DFT results

r²SCAN predicts that tetragonal ordered Mg0.5Cd0.5S (P-4m2) has a vibrational free energy (50 K) of 38 meV/atom, a vibrational free energy (100 K) of 35 meV/atom, a vibrational free energy (200 K) of 17 meV/atom, a vibrational free energy (298 K) of -10 meV/atom, a vibrational free energy (600 K) of -134 meV/atom and a vibrational free energy (1000 K) of -358 meV/atom. r2SCAN+rVV10 predicts that rhombohedral ZrS2 (zirconium disulfide) (R-3m) has a vibrational free energy (50 K) of 40 meV/atom, a vibrational free energy (100 K) of 38 meV/atom, a vibrational free energy (200 K) of 23 meV/atom, a vibrational free energy (298 K) of -1 meV/atom, a vibrational free energy (600 K) of -116 meV/atom and a vibrational free energy (1000 K) of -328 meV/atom. r²SCAN predicts that triclinic Ca2N3W (P-1) has a vibrational free energy (50 K) of 62 meV/atom, a vibrational free energy (100 K) of 60 meV/atom, a vibrational free energy (200 K) of 48 meV/atom, a vibrational free energy (298 K) of 29 meV/atom, a vibrational free energy (600 K) of -68 meV/atom and a vibrational free energy (1000 K) of -252 meV/atom. r2SCAN+U gives trigonal Ag2FeO4Sc (P-3m1) a vibrational free energy (50 K) of 57 meV/atom, a vibrational free energy (100 K) of 54 meV/atom, a vibrational free energy (200 K) of 42 meV/atom, a vibrational free energy (298 K) of 22 meV/atom, a vibrational free energy (600 K) of -78 meV/atom and a vibrational free energy (1000 K) of -267 meV/atom.